Calculated properties

DFT-r2SCAN run on Ca₄Au₁₀In₃ [Cmce, No. 64] finished: distance between nearest gold atoms = 2.80 Å, dNN(Au–In) = 2.83 Å, dNN(Ca–Au) = 2.90 Å
DFT-r2SCAN run on Ba6RuAu [R-3] finished: dNN(Ba–Ru) = 3.03 Å, dNN(Ba–Au) = 3.32 Å
DFT-r2SCAN run on La₁₂Co₆Pt [Im3̄, No. 204] finished: distance between nearest cobalt atoms = 2.26 Å, dNN(La–Co) = 2.80 Å, dNN(La–Pt) = 3.58 Å
DFT-r2SCAN run on LiPb₂MnO₆ [R3, No. 146] finished: dNN(Mn–O) = 1.86 Å, dNN(Li–O) = 2.02 Å, dNN(Pb–O) = 2.16 Å